Simulation summary

We ran DFT (PBEsol) on ZnIn2Te4 in I-4 and found that its unit cell volume (Z = 2) is 458.2 Å³.
When LuTaO4 in P-4m2 is calculated with DFT (PBE), the unit cell volume is 69.00 Å³ and the number of atoms in the cell is 6.
We ran DFT (r2SCAN) on La2Rh4SnSb3 in P4mm and found that its unit cell volume (Z = 1) is 218.8 Å³ and its volume per atom is 21.88 Å³.
We ran DFT (PBEsol) on ordered Cd0.2Hg0.8Se in I-4 and found that its unit cell volume is 577.2 Å³ and its number of atoms in the cell is 20.
We ran DFT (r2SCAN) on K2Na(O2)2 in Ibam and found that its unit cell volume (28 atoms) is 420.6 Å³.
We ran PET-OMat-S (machine-learned potential) on Cr3HfCN3 in P4/mmm and found that its unit cell volume (8 atoms) is 79.49 Å³.
When PbO2 in Pnma is calculated with DFT (r2SCAN), the unit cell volume is 160.0 Å³ and the number of formula units Z is 4.
We ran vdW-DF-cx on Rb2Pt3SnTe6 in R-3m and found that its unit cell volume (hexagonal axes, 36 atoms) is 1126 Å³ and its volume per atom is 31.29 Å³.